Calculated properties

We ran DFT (PBEsol) on C<sub>3</sub>Pb<sub>2</sub>Si (P3m1, trigonal) and found that its cell volume V (Z = 1) is 95.15 Å³. When Ba<sub>3</sub>Ge<sub>13</sub>Sr<sub>4</sub> (P2<sub>1</sub>/m, monoclinic) is calculated with DFT (r2SCAN), the cell volume is 1076 Å³, the number of atoms in the cell is 40 and the volume per atom is 26.89 Å³. We ran optPBE-vdW on Na<sub>2</sub>PSe<sub>4</sub>Tl (I-42m, tetragonal) and found that its unit cell volume is 467.0 Å³, its number of formula units Z is 2 and its volume per atom is 29.19 Å³. When Co<sub>4</sub>Fe<sub>3</sub> (R-3m, rhombohedral) is calculated with DFT (r2SCAN), the conventional cell volume (hexagonal axes, 21 atoms) is 237.9 Å³. We ran PET-OMat-S+D3(BJ) (machine-learned potential) on Zr3SiO8 (R-3m) and found that its unit-cell volume (hexagonal axes) is 378.6 Å³ and its number of formula units Z is 3. When AgMo<sub>2</sub>O<sub>8</sub>Sc (P-3m1, trigonal) is calculated with DFT (PBEsol), the cell volume V is 183.7 Å³ and the number of atoms in the cell is 12. We ran DFT (r2SCAN) on ZrOs2B (Pm-3m) and found that its conventional cell volume (Z = 4) is 222.9 Å³ and its volume per atom is 13.93 Å³. We ran r²SCAN+U on orthorhombic BaNiSiO<sub>4</sub> (Pna2<sub>1</sub>) and found that its cell volume (Z = 4) is 402.9 Å³. When Ca<sub>3</sub>SSe<sub>2</sub> (Immm, orthorhombic) is calculated with DFT (r2SCAN), the cell volume V (12 atoms) is 301.3 Å³ and the volume per atom is 25.11 Å³. We ran DFT (r2SCAN) on C<sub>2</sub>NiTh<sub>2</sub> (I4/mmm, tetragonal) and found that its volume of the unit cell (Z = 2) is 174.7 Å³. We ran DFT (PBE) on AlCu (P-6m2, hexagonal) and found that its conventional cell volume is 27.48 Å³, its number of formula units Z is 1 and its volume per atom is 13.74 Å³. When AgCd (P4/mmm, tetragonal) is calculated with vdW-DF-C09, the unit cell volume is 36.27 Å³ and the number of formula units Z is 1.